Computed values

Na$_{2}$CdSnSSe$_{3}$ (Cm)
functional: GGA-PBEsol
mean electron effective mass: 0.18 electron masses

MgBeZnTe$_{3}$ (P3m1)
functional: TASK
mean electron effective mass: 0.22 electron masses

C$_{7}$H$_{10}$CoN$_{2}$O$_{11}$ (P$\bar{1}$)
functional: r²SCAN+U+rVV10
mean electron effective mass: 28.00 electron masses

Lu$_{2}$SSe$_{2}$ (Immm), +2% uniaxial deformation along [001]
functional: AM05
mean electron effective mass: 0.36 electron masses

LuAlB$_{2}$O$_{6}$ (R$\bar{3}$)
functional: GGA-PBEsol
mean electron effective mass: 1.33 electron masses

Ba$_{4}$PSe$_{2}$Cl (P2/m)
functional: r²SCAN+rVV10
mean electron effective mass: 0.44 electron masses

Ba2CdWO6 (I4/m)
functional: MS-PBEl
remark: doubtful
mean electron effective mass: 1.98 electron masses

KLa$_{2}$TaS$_{4}$O$_{2}$ (P$\bar{1}$)
functional: HSE
mean electron effective mass: 0.71 electron masses

Pb$_{2}$Sn$_{2}$Se$_{3}$Te (Cm)
functional: r²SCAN
remark: doubtful
mean electron effective mass: 0.31 electron masses

Rb2KRhH6 (Fm-3m)
functional: r²SCAN
mean electron effective mass: 0.64 electron masses

Co2(SO4)3 (Pbcn)
functional: r²SCAN+U
mean electron effective mass: 13.00 electron masses

CsMgInF$_{6}$ (Imma)
functional: r²SCAN
mean electron effective mass: 0.64 electron masses

C$_{4}$H$_{9}$Cl$_{3}$Sn (P2$_{1}$/m)
functional: r²SCAN+rVV10
mean electron effective mass: 1.70 electron masses

CH$_{6}$BF$_{4}$N$_{3}$ (R3m), external pressure of 2 GPa
functional: LDA
mean electron effective mass: 2.29 electron masses

ThSeF$_{2}$ (Pmmn)
functional: LDA
mean electron effective mass: 2.60 electron masses

BaTiV$_{2}$O$_{8}$ (P$\bar{3}$m1)
functional: r²SCAN+rVV10
mean electron effective mass: 1.08 electron masses